r²SCAN+U run on Ba2Fe3O8 (P-1) finished: elastic constant (C11) = 169 GPa, elastic constant (C12) = 89.3 GPa, elastic constant (C13) = 56.6 GPa, elastic constant (C22) = 147 GPa, elastic constant (C23) = 59.8 GPa, elastic constant (C33) = 129 GPa
r2SCAN meta-GGA run on NaInSi2O6 pyroxene finished: elastic constant (C44) = 52.2 GPa, elastic constant (C55) = 44.5 GPa, elastic constant (C66) = 71.7 GPa, elastic constant (C15) = 13.2 GPa, elastic constant (C25) = 7.5 GPa, elastic constant (C35) = 14.9 GPa
r2SCAN meta-GGA run on CuAs2O6 (C2/m) finished: elastic constant (C46) = -9.7 GPa
r2SCAN meta-GGA run on Mg2PtAu (P4/mmm) finished: elastic constant (C11) = 194 GPa, elastic constant (C12) = 44.8 GPa, elastic constant (C13) = 91.8 GPa, elastic constant (C33) = 163 GPa, elastic constant (C44) = 65.5 GPa, elastic constant (C66) = 6.3 GPa
r2SCAN meta-GGA run on triclinic Bi2O2(SO3) (P1) finished: elastic constant (C44) = 35.3 GPa, elastic constant (C55) = 38.8 GPa, elastic constant (C66) = 34.6 GPa, elastic constant (C14) = -9.5 GPa, elastic constant (C15) = -13.1 GPa, elastic constant (C16) = 8.9 GPa
r2SCAN meta-GGA run on tetragonal FeZn4 (I4/m) finished: elastic constant (C16) = -28.1 GPa
r²SCAN+rVV10 run on monoclinic Y4AsTeSe2 (P2/m) finished: elastic constant (C46) = 26.4 GPa
r2SCAN meta-GGA run on orthorhombic Ba6Mg5Zn (Cmmm) finished: elastic constant (C11) = 35.4 GPa, elastic constant (C12) = 2.4 GPa, elastic constant (C13) = 13.7 GPa, elastic constant (C22) = 36.3 GPa, elastic constant (C23) = 13.2 GPa, elastic constant (C33) = 24.3 GPa
r2SCAN meta-GGA run on monoclinic Fe7Co (P2/m) finished: elastic constant (C11) = 298 GPa, elastic constant (C12) = 115 GPa, elastic constant (C13) = 119 GPa, elastic constant (C22) = 303 GPa, elastic constant (C23) = 138 GPa, elastic constant (C33) = 304 GPa
r2SCAN meta-GGA run on monoclinic MnPd8Pt2 (C2/m) finished: elastic constant (C46) = -5.0 GPa
r2SCAN meta-GGA run on rhombohedral Zr2BS (R-3m) finished: elastic constant (C11) = 287 GPa, elastic constant (C12) = 74.0 GPa, elastic constant (C13) = 82.9 GPa, elastic constant (C33) = 246 GPa, elastic constant (C44) = 114 GPa, elastic constant (C14) = 27.4 GPa
r²SCAN+rVV10 run on C12H28Br12Cu6N4Pb (R-3) finished: elastic constant (C15) = -0.8 GPa
r2SCAN meta-GGA run on WO3 (P212121) finished: elastic constant (C11) = 84.6 GPa, elastic constant (C12) = -7.7 GPa, elastic constant (C13) = 2.5 GPa, elastic constant (C22) = 151 GPa, elastic constant (C23) = 44.2 GPa, elastic constant (C33) = 94.6 GPa
r2SCAN meta-GGA run on monoclinic Sc3Se2S2 (C2/m) finished: elastic constant (C46) = -6.0 GPa
r2SCAN meta-GGA run on Sc12Mg3Zr (P4/mmm) finished: elastic constant (C11) = 76.9 GPa, elastic constant (C12) = 41.8 GPa, elastic constant (C13) = 43.1 GPa, elastic constant (C33) = 77.8 GPa, elastic constant (C44) = 47.0 GPa, elastic constant (C66) = 45.2 GPa
r2SCAN meta-GGA run on orthorhombic SrPtZn2 (Cmcm) finished: elastic constant (C44) = 19.3 GPa, elastic constant (C55) = 25.1 GPa, elastic constant (C66) = 20.6 GPa
r2SCAN meta-GGA run on K2B4O7 (P-1) finished: elastic constant (C11) = 80.1 GPa, elastic constant (C12) = 43.4 GPa, elastic constant (C13) = 26.5 GPa, elastic constant (C22) = 64.4 GPa, elastic constant (C23) = 14.7 GPa, elastic constant (C33) = 127 GPa
r2SCAN meta-GGA run on Bi2MnS4 (C2/m) finished: elastic constant (C44) = 1.7 GPa, elastic constant (C55) = 25.0 GPa, elastic constant (C66) = 32.3 GPa, elastic constant (C15) = -2.6 GPa, elastic constant (C25) = 1.6 GPa, elastic constant (C35) = 0.4 GPa
r2SCAN meta-GGA run on monoclinic BaSr2TeO6 (P2_1/c) finished: elastic constant (C44) = 41.8 GPa, elastic constant (C55) = 47.4 GPa, elastic constant (C66) = 44.2 GPa, elastic constant (C15) = -2.0 GPa, elastic constant (C25) = -13.6 GPa, elastic constant (C35) = 16.8 GPa
r²SCAN+rVV10 and r²SCAN run on KAl2(PO4)2F·4H2O (Pba2) finished: elastic constant (C44) = 32.1 GPa, elastic constant (C55) = 34.2 GPa, elastic constant (C66) = 56.5 GPa
r2SCAN meta-GGA run on LiBaYS3 (Cmcm) finished: elastic constant (C11) = 112 GPa, elastic constant (C12) = 32.2 GPa, elastic constant (C13) = 26.9 GPa, elastic constant (C22) = 77.7 GPa, elastic constant (C23) = 29.3 GPa, elastic constant (C33) = 111 GPa
r²SCAN+rVV10 and r²SCAN run on orthorhombic HfGeS4 (Cmc2_1) finished: elastic constant (C11) = 142 GPa, elastic constant (C12) = 16.1 GPa, elastic constant (C13) = 16.3 GPa, elastic constant (C22) = 31.8 GPa, elastic constant (C23) = 17.5 GPa, elastic constant (C33) = 77.3 GPa
r²SCAN+rVV10 run on tetragonal Cd4TeSe2S (I-42m) finished: elastic constant (C11) = 63.8 GPa, elastic constant (C12) = 47.3 GPa, elastic constant (C13) = 47.6 GPa, elastic constant (C33) = 63.3 GPa, elastic constant (C44) = 22.1 GPa, elastic constant (C66) = 21.2 GPa
r2SCAN meta-GGA run on Nb7P4 (C2/m) finished: elastic constant (C46) = 13.7 GPa